Q: What does HISS give for Be2SnSiAs4 (I-4, No. 82) ((110)-plane biaxial strain: +1.6%)?
A: The lowest optical phonon at the zone centre (negative if imaginary) is 108.9 cm⁻¹.

Q: What does r²SCAN give for Rb3NpF6 (P21/c, No. 14)?
A: The site moments (Np) is 3.42 μB.

Q: What does SevenNet-l3i5+D3(BJ) (machine-learned potential) give for SiGe3S4Se4 (P1)?
A: The volume is 24.6 Å³ per atom.

Task: estimate the mTASK result for MgAuCu2 (I-4m2, No. 119).
Answer: density of states within about 0.2 eV of the Fermi level 0.262 states/eV per atom and mean Fermi velocity 12.31 10⁵ m/s

Task: estimate the r²SCAN result for MnNiSi (Pnma, No. 62) (remark: metallic, and in good metals electrons carry most of the heat).
Answer: electronic thermal conductivity by Wiedemann Franz at 300 K (PBEsol) 27 W/(m K), bulk over shear modulus 1.76, longitudinal sound speed 6.47 km/s, transverse sound speed 3.68 km/s, mean sound speed 4.09 km/s, Debye temperature 532 K and minimum lattice thermal conductivity 1.5 W/(m K)

Q: What does PET-OMat-S+D3(BJ) (machine-learned potential) give for a 2D form of HgPtCl6 (C2/m, No. 12) (3L)?
A: The cleavage energy is 0.26 J/m².

Task: estimate the r²SCAN result for Ag6AuZn2 (C2/m, No. 12).
Answer: mean Bader charge (Ag) -0.04 e, mean Bader charge (Au) -0.54 e and mean Bader charge (Zn) 0.40 e

Task: estimate the r²SCAN result for ZnIn8Sn2 (C2/m, No. 12).
Answer: permittivity at 633 nm (ε1) -39 and permittivity at 633 nm (ε2) 21

Task: estimate the r2SCAN+rVV10 result for PtAuBi2 (P-3m1, No. 164).
Answer: elastic constant (C11) 125 GPa, elastic constant (C12) 91.0 GPa, elastic constant (C13) 77.1 GPa, elastic constant (C33) 159 GPa, elastic constant (C44) 22.7 GPa and elastic constant (C14) 5.2 GPa

Task: estimate the r²SCAN result for MgHf3Zn4 (Pmmm).
Answer: field gradient Vzz (Mg) 1.45 ×10²¹ V/m², field gradient's asymmetry (Mg) 0.23, quadrupole coupling size (Mg) 6.96 MHz and highest NQR line (Mg) 2.07 MHz

Task: estimate the r2SCAN+D3(BJ)-ATM+SOC result for the V2CSn MAX phase(11-20) surface (t_film = 6.2 Å).
Answer: work function 4.07 eV

Q: What does r²SCAN give for B2 LaTl?
A: The absorption of a small sphere in water (400 to 700 nm) is 22 μm²/μm³ and the absorption of a small sphere in water (700 to 1350 nm) is 4.3 μm²/μm³.

Q: What does r2SCAN with spin–orbit coupling give for conduction electrons in iridium(III) bromide (C2/m, No. 12)?
A: The Seebeck coefficient at 900 K (doping 1e+18 per cm³) is -823 μV/K, the Seebeck coefficient at 900 K (doping 1e+19 per cm³) is -625 μV/K, the Seebeck coefficient at 900 K (doping 1e+20 per cm³) is -427 μV/K and the Seebeck coefficient at 900 K (doping 1e+21 per cm³) is -232 μV/K.

Q: What does r²SCAN give for ThRu2Si2 (I4/mmm, No. 139)?
A: The states at the Fermi level is 0.45 per eV per atom.

Task: estimate the r²SCAN result for TiV2Al (P4/mmm) (remark: The state that began with all its spins parallel has moments of quite other sizes, and lies 62 meV per spin above this order in r2SCAN, which is far less than in the model. So its spins don't follow the model, and none of these values can be relied on).
Answer: Neel temperature 585 K, mean field temperature 839 K, Curie Weiss temperature -926 K, magnon bandwidth 405 meV and fastest magnon speed 110 km/s

Task: estimate the r²SCAN result for Y2In9Sn (P4/mmm, No. 123) (remark: elastically unstable).
Answer: elastic constant (C11) 74.3 GPa, elastic constant (C12) 43.2 GPa, elastic constant (C13) 44.2 GPa, elastic constant (C33) 75.2 GPa, elastic constant (C44) -1.4 GPa and elastic constant (C66) 24.4 GPa